Calculated properties

We ran r²SCAN+rVV10 on C₉H₂₀LiN₃O₂S (P1̄) and found that its bulk/shear modulus ratio is 2.22, its longitudinal sound velocity is 3.56 km/s, its transverse wave speed c_T is 1.89 km/s, its mean sound velocity v_m is 2.11 km/s, its Debye characteristic temperature is 303 K and its κ_ph,min is 0.95 W m⁻¹ K⁻¹. We ran r²SCAN with HSE06 band edges on a S antisite on the Bi site in In₄Bi₂S₉ (P3̄c1) (growth conditions giving the lowest defect formation energy) and found that its defect formation energy of the +1 charge state for E_F at the valence band edge is 0.98 eV, its defect formation energy of the 0 charge state for E_F at the valence band edge is 1.65 eV, its defect formation energy of the -1 charge state for E_F at the valence band edge is 2.37 eV, its defect formation energy of the -2 charge state for E_F at the valence band edge is 3.83 eV and its defect formation energy of the -3 charge state for E_F at the valence band edge is 5.07 eV. We ran DFT-r2SCAN on Re₂MoIrCu₂S₈(100) surface (I4̄2m) and found that its E_vac − E_VBM is 4.65 eV. We ran DFT-r2SCAN on TcLaLi₂N₄ (Pmn2₁) and found that its electron density-of-states effective mass is 6.2 m_e, its electron effective density of states (Nc) at 300 K is 3.9e+20 cm⁻³, its energy separation to the next conduction band is 0.00 eV, its hole effective mass m_p* is 1.4 m_e, its hole density-of-states effective mass is 1.8 m_e and its valence-band effective DOS at 300 K is 6.3e+19 cm⁻³. When In₃Ta₄Zr₂C₃ (C2/c) is calculated with DFT-r2SCAN, the electric field gradient (EFG) V_zz at zirconium nuclei is 3.87 ×10²¹ V/m², the asymmetry parameter η of the Zr EFG tensor is 0.47, the magnitude of the Zr quadrupole coupling constant is 16.5 MHz and the frequency of the uppermost Zr NQR line is 4.75 MHz. We ran DFT-r2SCAN on ZrHf₃BN₃ (Pm3̄m) and found that its shear modulus μ is 175 GPa, its Young's modulus is 425 GPa, its Poisson coefficient is 0.21, its density is 11.5 g cm⁻³, its bulk modulus is 246 GPa and its Ranganathan–Ostoja-Starzewski anisotropy index is 0.06. We ran r²SCAN with HSE06 band edges on a Sn-on-In substitution in In₂Ba₃O₆ (I4/mmm) (growth conditions giving the lowest defect formation energy) and found that its defect formation enthalpy with the Fermi energy at midgap is -0.47 eV. When FeOCl (Pmmn) is calculated with r²SCAN+D4, the spin moment at the Fe site is 3.73 μB.